DFT results

BaLa2ZnTe5 (barium lanthanum zinc telluride) (space group I4/mcm); DFT-r2SCAN; unit-cell volume 1209 Å³; number of atoms in the cell 36; volume per atom 33.60 Å³
Sn2C (tin carbide) (space group I-4m2); PET-MAD-S 1.6 (machine-learned potential); unit-cell volume 259.3 Å³; number of atoms in the cell 12
Pb2TlTaO6 (lead thallium tantalum oxide) (space group Fm-3m); DFT-PBE; unit-cell volume 594.8 Å³; number of formula units Z 4
CdHgZnSe3 (cadmium mercury zinc selenide) (space group Cm); DFT-r2SCAN; unit-cell volume (12 atoms) 322.1 Å³; volume per atom 26.84 Å³
Sr2Ca2S3O (space group Imm2); DFT-r2SCAN; unit-cell volume (Z = 2) 371.9 Å³
PbSn2ZnS4 (lead tin zinc sulfide) (space group Cm); DFT (LDA); unit-cell volume 371.1 Å³; number of atoms in the cell 16
SrPd2As4 (strontium palladium arsenide) (space group I4/mmm); DFT-HSE06; unit-cell volume (Z = 2) 321.7 Å³
VMoSi (space group P-62m); DFT-r2SCAN; unit-cell volume (9 atoms) 123.1 Å³; volume per atom 13.68 Å³
YScZn2 intermetallic (space group Fm-3m); DFT (LDA); unit-cell volume 306.3 Å³; number of atoms in the cell 16; volume per atom 19.14 Å³
Na2PtO2 (sodium platinum oxide) (space group Immm); DFT-PBE; unit-cell volume 141.2 Å³; number of atoms in the cell 10
K3N2F9 (space group R32); r²SCAN+rVV10; unit-cell volume (hexagonal axes, Z = 3) 771.1 Å³
PtZnGe4N4 (space group P4_2/mcm); r²SCAN+rVV10 (remark: doubtful: it relaxed to a cell whose proportions differ from the given one's by over 8%); unit-cell volume 592.6 Å³; number of formula units Z 2
LaAuSn (space group P63mc); DFT-r2SCAN; unit-cell volume 158.3 Å³; number of formula units Z 2; volume per atom 26.38 Å³
Sc3HfCd4 intermetallic (space group P4/mmm); MACE-MPA-0 (machine-learned potential); unit-cell volume 176.1 Å³; number of atoms in the cell 8
ordered Hf0.25Ti0.75Si (space group P2_1/m); DFT-r2SCAN; unit-cell volume 245.4 Å³; number of atoms in the cell 16
ordered Sn0.25Si0.375Ge0.375 (space group Pm); HISS+SOC; unit-cell volume 193.2 Å³; number of atoms in the cell 8